DFT results

Ni₂ScSn₂Zr (R3m) was studied in DFT (r2SCAN), where its surface energy of the most stable facet and termination equals 1.26 J m⁻² and its WF of the most easily formed facet in its most stable termination equals 4.17 eV. Fe2P-type GePt₂ was studied in r2SCAN + SOC (remark: The undoped crystal's own electrons and holes change the coefficient by 10 μV/K or more up to 10²¹ per cm³ at 300 K, up to 10²¹ at 600 K and up to 10²¹ at 900 K, and the second set's often at heavier doping and lower temperature too. Those values hang on the overlap, and on giving electrons and holes the same relaxation time. HSE06 gives these bands no gap), where its Seebeck coefficient at zero doping and T = 300 K equals 3 uV/K, its Seebeck coefficient at zero doping and T = 600 K equals 6 uV/K and its Seebeck coefficient at zero doping and T = 900 K equals 8 uV/K. Within hybrid DFT (HSE06), Ag₂BaCaSn₂ (Imm2) (under biaxial strain of -0.75% in the (100) plane) is found to have a calculated band gap of 0.00 eV. A (11-20) film of MgTe₄Zn₃ (thickness of about 11 Å, with substitution of the outermost Te by O) was studied in DFT (PBEsol), where its mean distance to the closest neighbouring atom equals 2.471 Å, its distance between the outermost atomic planes equals 8.807 Å and its shortest interatomic distance between a substituted site and the remainder of the film equals 1.886 Å. Within r2SCAN shifted to the HSE06 gap, Hg₂K₂O₆Te (C2/m) is found to have a refractive index in the long-wavelength limit of 1.94, an optical permittivity ε_opt of 3.75, a n(589 nm) of 2.02, an optical birefringence (λ → ∞) of 0.176, an optical anisotropy Δn (589 nm) of 0.214 and an E_onset (direct absorption, α = 1/μm) of 2.61 eV. Pd8GaBi2 (C2/m) was studied in DFT (r2SCAN), where its occupation n_4d per Pd atom equals 9.4, its mean energy of the filled palladium 4d states measured from the Fermi level equals -2.67 eV, its occupation n_4s per Ga atom equals 1.2, its mean energy of the filled gallium 4s states measured from the Fermi level equals -7.14 eV, its occupation n_4p per Ga atom equals 2.1 and its mean energy of the filled gallium 4p states measured from the Fermi level equals -3.62 eV. B₂BaO₆Pt (R3̄) was studied in hybrid DFT (HSE06), where its calculated band gap equals 3.93 eV. Within r2SCAN+rVV10, Fm-3m ZrO2(110) on Cmcm MgTi2O5(001) is found to have a W_sep of 2.35 J m⁻², a shortest interfacial contact distance of 2.00 Å and an interface dipole of 0.42 eV. AsCl₁₁ (P1̄) was studied in r2SCAN+rVV10, where its energy above the ground-state hull equals 71 meV atom⁻¹, its cohesive energy equals 1.83 eV per atom and its mass density equals 2.51 g/cm³. AsRh₄Zn₃ (I4/mmm) was studied in DFT (r2SCAN), where its atomic volume equals 13.4 Å³ per atom. Within DFT (r2SCAN), GeO₁₆Si₇ (P3₁21) (remark: signs depend on the cell's orientation) is found to have an ionic contribution to the clamped EO tensor element r11 of -0.06 pm/V and an ionic contribution to the clamped EO tensor element r41 of -0.11 pm/V. Within hybrid DFT (HSE06), Zr2Al (I4/mcm) is found to have an average DOS within approximately ±0.2 eV of the Fermi level of 0.822 states/eV per atom.